Calculated properties

[MACE-MPA-0+D3(BJ) (machine-learned potential)] copper(I) perrhenate in I4₁cd, No. 110: cell volume V = 1454 Å³, number of formula units Z = 16
[revPBE] chalcopyrite copper gallium telluride in I4̄2d, No. 122: cell volume V = 464.5 Å³, number of atoms in the cell = 16
[r2SCAN meta-GGA] Cu1 Se2 Zr1 in P3̄m1, No. 164: cell volume V = 76.76 Å³, number of atoms in the cell = 4
[GAM] Cu1 Ga1 Hg2 Se4 in I4̄2m, No. 121: cell volume V (Z = 2) = 453.0 Å³, volume per atom = 28.31 Å³
[r2SCAN meta-GGA] O5 Sc2 Ti1 in Cmc2₁, No. 36: cell volume V = 398.7 Å³, number of formula units Z = 4, volume per atom = 12.46 Å³
[GGA-PBEsol] C2 Ge2 Sn1 Ta5 in R3m, No. 160: cell volume V (hexagonal axes, 30 atoms) = 522.4 Å³
[GGA-PBEsol] Ag1 Be1 O4 V1 in I4̄, No. 82: cell volume V = 177.9 Å³, number of formula units Z = 2
[r²SCAN-L] Al6 Ni1 Pt1 Rh4 in I4/mmm, No. 139: cell volume V (24 atoms) = 320.3 Å³